DFT results

compound  symmetry  case  theory  remark  result  observed
YCl4  C2/m  -  r2SCAN+rVV10 shifted to the HSE06 gap  -  principal refractive index at 589 nm (axis inclined 32° to c) 1.61; refractive index for 589 nm light polarised parallel to the b-axis 1.62; n (λ = 589 nm, E at 24° to a) 1.73  -
monoclinic Sc4N2O3  No. 12  -  r2SCAN  -  lowest zone-center optical phonon frequency (negative if imaginary) 148.8 1/cm; one-third of the trace of the high-frequency dielectric tensor 5.399; long-wavelength refractive index n∞ averaged over polarisation directions 2.324  -
hexagonal Sc4AuGeC2  No. 187  -  r2SCAN  -  ε2^inter(0.5 eV) 37; ε2^inter(0.75 eV) 18; ε2^inter(1 eV) 6.9; ε2^inter(1.25 eV) 8.1; ε2^inter(1.5 eV) 16; ε2^inter(2 eV) 24  -
L12 TiPd3  -  -  r2SCAN  -  average volume of titanium atoms by Bader partitioning 9.6 Å3; average volume of palladium atoms by Bader partitioning 16.5 Å3  -
trigonal K3Nb3O6(BO3)2  No. 157  free carriers (electrons)  r2SCAN + spin-orbit coupling  -  thermopower at 900 K for a doping level of 1e+18 cm⁻³ -658 uV/K; thermopower at 900 K for a doping level of 1e+19 cm⁻³ -461 uV/K; thermopower at 900 K for a doping level of 1e+20 cm⁻³ -272 uV/K; thermopower at 900 K for a doping level of 1e+21 cm⁻³ -122 uV/K  -
monoclinic CeSbOSe2  No. 11  -  r2SCAN  -  size of the spin moment per cerium atom with spin-orbit interaction included 0.81 μ_B; net spin moment with SOC 0.86 μB per formula unit  -
K6PtAs2  R-3m  -  r2SCAN+rVV10  -  total DOS at the Fermi energy calculated with SOC 0.05 per eV per atom  -
hexagonal Cs3Mo2Cl9  No. 194  -  r2SCAN+U+rVV10  -  formation energy relative to the convex hull 0.0 meV/atom; density 3.70 g cm⁻³  -
tetragonal LiCoPdF6  No. 102  -  r2SCAN+U  -  E(VB) − E(VB−1) in the spin channel of the valence-band maximum 0.00 eV  -
tetragonal Cs2NpI5Br  No. 107  -  r2SCAN+rVV10  -  conduction-band effective mass 7.90 m_0  -
triclinic C19H20INO3  No. 1  -  r2SCAN+rVV10  -  electric field gradient Vzz at N -5.02 ×10²¹ V/m²; electric field gradient asymmetry η at the nitrogen nucleus 0.05; unsigned quadrupole coupling constant (QCC) of N 2.48 MHz; highest pure quadrupole resonance frequency of nitrogen 1.89 MHz; electric field gradient Vzz at I 8.61 ×10²¹ V/m²; electric field gradient asymmetry η at the iodine nucleus 0.41  -
monoclinic Na2CuCl4  No. 12  -  r2SCAN+U  -  maximum local spin magnetic moment μ_spin within a sphere 0.60 μ_B  -
rhombohedral CdSnO3 (cadmium metastannate)  No. 161  -  MACE-MPA-0 (machine-learned potential)  -  elastic modulus C44 66.45 GPa; Poisson's ratio νH in the Hill approximation 0.302; vL (polycrystal) 5.722 km/s; isotropic aggregate VS 3.045 km/s; Debye temperature from elastic wave velocities 432.5 K  CdSnO3 (perovskite structure, Pnma): longitudinal speed of sound 6.33 km/s (polycrystal), transverse speed of sound 3.38 km/s (polycrystal)
A15 Cr3Si (100)/cubic ZnSe2 (100)  -  -  r2SCAN+rVV10  -  shortest film–substrate distance 2.41 Å; interfacial dipole shift -1.10 eV  -
tetragonal SrLa2Au  No. 99  -  r2SCAN  -  absorption cross section per unit volume of a small sphere in water from 400 to 700 nm 27 μm²/μm³; absorption cross section per unit volume of a small sphere in water from 700 to 1350 nm 5.0 μm²/μm³  -
trigonal CuScS2  No. 156  -  r2SCAN  signs depend on the cell's orientation  33 component of the linear electro-optic tensor r -5.11 pm/V; 51 component of the linear electro-optic tensor r 0.75 pm/V; 22 component of the linear electro-optic tensor r -0.19 pm/V; 13 component of the linear electro-optic tensor r 0.13 pm/V  -
trigonal Mn3FeTe4  No. 164  -  r2SCAN  -  volume 24 Å^3/atom  -
tetragonal Ag2ZnSnS4 (silver zinc tin sulfide)  No. 121  (110)-oriented surface, top layer half a layer of Ag2S2, then ZnSnS2, from the bulk band edges  HSE06  -  surface electron affinity (EA) 5.3 eV  -
tetragonal Sr5Cd3  No. 140  -  r2SCAN  -  calculated band-gap energy 0.0 eV  -
monoclinic Ga2O3 (100)/tetragonal TmOI (001)  -  -  r2SCAN+rVV10  -  interface separation energy 0.27 J m⁻²; shortest film–substrate distance 3.45 Å; interfacial dipole shift 0.16 eV  -
trigonal InGaWO6  No. 163  at a temperature of 300 K  r2SCAN  -  heat-carrier mean free path (median) 58 nm; median heat-carrier speed 3.0 km/s; κ-weighted median phonon relaxation time 13 ps  -
C15H13ClNO2PSe  P-1  -  r2SCAN+rVV10  -  ⟨q_Bader⟩(C) 0.10 e; ⟨q_Bader⟩(H) 0.08 e; ⟨q_Bader⟩(P) 2.46 e; ⟨q_Bader⟩(O) -1.30 e; ⟨q_Bader⟩(N) -1.57 e; ⟨q_Bader⟩(Se) -0.44 e  -
cubic Ba4O3  No. 215  -  r2SCAN+rVV10  without LO-TO splitting  top zone-centre optical mode 335 1/cm  -
hexagonal CsYSeS  No. 186  -  r2SCAN+rVV10 shifted to the HSE06 gap  -  static refractive index n(0) 2.22; electronic contribution to the dielectric constant 4.93; RI at 589 nm 2.34; double refraction at long wavelengths 0.049; 589 nm birefringence 0.067; V-number 14  -